{"compound": "trigonal Pb2Ag5O6", "space_group": "P-31m, No. 162", "system": "In_Pb, substitution level 1/4", "method": "BLYP", "density of states within about 0.4 eV of the Fermi level [states/eV per atom]": 0.071}
{"compound": "C8H8CaO8", "space_group": "P-1", "method": "r2SCAN+rVV10", "electron density of states mass [m_e]": 1.9, "effective density of conduction states at 300 K [per cm³]": 6.8e+19, "distance to the next conduction band [eV]": 0.10, "hole density of states mass [m_e]": 21, "effective density of valence states at 300 K [per cm³]": 2.4e+21, "distance to the next valence band [eV]": 0.13}
{"compound": "triclinic Fe2RbCsBr8", "space_group": "P-1, No. 2", "method": "r2SCAN+U+rVV10", "distance to the next valence band of its spin [eV]": 0.00}
{"compound": "Ni2Sb", "space_group": "P4/nmm", "method": "r²SCAN", "field gradient Vzz (Sb) [×10²¹ V/m²]": -7.17, "field gradient's asymmetry (Sb)": 0.00, "quadrupole coupling size (Sb) [MHz]": 94.1, "highest NQR line (Sb) [MHz]": 28.2}
{"compound": "Ca3PbI8", "space_group": "R-3m", "method": "r2SCAN+rVV10", "energy above hull [meV/atom]": 2, "cohesive energy [eV/atom]": 3.35, "density [g/cm³]": 4.52, "formation energy with spin-orbit coupling [eV/atom]": -1.531}
{"compound": "orthorhombic AgLa4GeO", "space_group": "Cmcm, No. 63", "method": "r²SCAN", "colour CIELAB (L*)": 73, "colour CIELAB (a*)": 4, "colour CIELAB (b*)": 1, "colour CIELAB (C*)": 4}
{"compound": "rhombohedral Sc2GeSe", "space_group": "R-3m, No. 166", "method": "r²SCAN", "shear modulus [GPa]": 50.6, "Young's modulus [GPa]": 125, "Poisson ratio": 0.24, "density [g/cm³]": 4.80, "hydrostatic bulk modulus [GPa]": 79.7, "universal anisotropy index": 0.43}
{"compound": "orthorhombic GeS", "space_group": "Pnma", "system": "Ge on S's site", "method": "r2SCAN+rVV10 with HSE06 band edges", "remark": "further charges may be stable", "emission width at 300 K (electron capture at charge 0) [eV]": 0.28}